Task: estimate the r2SCAN+rVV10 result for Fm-3m MgO(100) on P-6m2 WC(10-10) (remark: this method missed its lab check).
Answer: film electronic permittivity (out-of-plane) 3.02

Task: estimate the r2SCAN+rVV10 result for ZrO₂(110) [Fm3̄m] (distorted by relaxation)/FeCo(110) [Pm3̄m] (remark: this method missed its lab check).
Answer: film electronic permittivity (out-of-plane) 5.02